When NaAlGe (P4/nmm) is calculated with OFR2, the unit cell volume is 125.1 Å³ and the number of formula units Z is 2.
We ran DFT-r2SCAN on Co2NbSi (Fm-3m) and found that its cell volume is 201.0 Å³ and its number of atoms in the cell is 16.
We ran DFT-HSE06 on ScPt6Zn (P4/mmm) and found that its volume of the unit cell is 121.4 Å³ and its number of formula units Z is 1.
We ran optB88-vdW+U on CuCdAlS3 (Cm) and found that its unit cell volume is 251.3 Å³, its number of formula units Z is 2 and its volume per atom is 20.94 Å³.